First-principles data

When Y2ZrS5 (Pnma) (at 300 K) is calculated with r2SCAN, the size of cubic forces relative to harmonic forces in per cent for classical thermal motion is 16, the percentage of the inverse lifetime of heat-carrying phonons due to four-phonon collisions is 3 and the off-diagonal contribution to lattice thermal conductivity in percent is 11.
We ran r2SCAN on RbBeCrS3 (#63) and found that its ⟨q_Bader⟩(Rb) is 0.83 e, its ⟨q_Bader⟩(Be) is 1.68 e, its ⟨q_Bader⟩(Cr) is 1.43 e and its ⟨q_Bader⟩(S) is -1.31 e.
We ran r2SCAN on NaBaP3O9 (#19) (evaluated at temperature T = 600 K) and found that its phonon frequency at 50% of cumulative κ_lat (grain size 100 nm) is 39 1/cm.
When RbPb2PuO6 (R3) is calculated with r2SCAN+U, the electric field gradient V_zz at Rb is 3.95 ×10²¹ V/m², the electric field gradient asymmetry η at the rubidium nucleus is 0.00, the Rb quadrupolar coupling constant C_Q (absolute value) is 12.8 MHz and the highest pure quadrupole resonance frequency of rubidium is 6.38 MHz.
We ran r2SCAN on SrHfP2 (R3m) and found that its electric field gradient V_zz at Sr is -7.24 ×10²¹ V/m², its electric field gradient asymmetry η at the strontium nucleus is 0.00, its Sr quadrupolar coupling constant C_Q (absolute value) is 53.4 MHz, its highest pure quadrupole resonance frequency of strontium is 8.90 MHz, its electric field gradient V_zz at Hf is -5.56 ×10²¹ V/m² and its electric field gradient asymmetry η at the hafnium nucleus is 0.00.
We ran r2SCAN+rVV10 on monoclinic As2Te3(001) on top of orthorhombic Sr2PdO3(001) and found that its ideal work of separation is 0.46 J/m^2, its shortest interfacial contact distance is 1.95 angstrom and its interface dipole barrier is 1.92 eV.
We ran r2SCAN+rVV10 on Na3TlBi2Se6 (#12) and found that its ΔE_hull is 11 meV atom⁻¹, its E_coh per atom is 3.04 eV per atom, its ρ_calc is 6.22 g/cc and its formation energy per atom including spin-orbit coupling is -0.733 eV per atom.
We ran r2SCAN+rVV10 with HSE06 band edges on substitutional N on the Se site in rock-salt CaSe (#225) (optimal growth conditions for forming the defect) and found that its formation energy (E_F = E_g/2) is 1.50 eV.